{"formula": "monoclinic Sr5Ca3N4Se", "sg": "Cm", "xc": "r2SCAN+D3(BJ)-ATM", "volume of the unit cell [Å³]": 657.2, "number of atoms in the cell": 26}
{"formula": "sphalerite (zinc(II) sulfide)", "xc": "DFT-PBEsol", "volume of the conventional unit cell [Å³]": 153.8, "number of formula units Z": 4}
{"formula": "monoclinic Y3NTe3", "sg": "P2_1/c", "xc": "r2SCAN+rVV10", "unit cell volume [Å³]": 786.8, "number of formula units Z": 4, "volume per atom [Å³]": 28.10}
{"formula": "tetragonal Pb2HfNbO6", "sg": "P4/mmm", "xc": "DFT-PBE", "unit cell volume (Z = 1) [Å³]": 140.8, "volume per atom [Å³]": 14.08}